Calculated properties

Task: estimate the DFT (LDA) result for K2NaAs (space group F-43m, No. 216).
Answer: cell volume V (16 atoms) 423.5 Å³